Rb2SeCl4Br2 (space group I4/mmm) was studied in AFQMC, where its E_coh equals 2.580 eV/atom.
Within r2SCAN, Ba12Ag6In (space group Im-3) is found to have an E_coh of 2.54 eV/atom and a ρ of 4.95 g/cm^3.
Na5CoO2S (space group P4/mmm) was studied in r2SCAN, where its E_coh equals 3.34 eV/atom and its ρ equals 2.39 g/cm^3.
Within r2SCAN, Cs2AcPu3O12 (space group C2/m) is found to have an E_coh of 5.45 eV/atom, a ρ of 7.40 g/cm^3 and an energy of formation including the spin-orbit interaction of -2.827 eV/atom.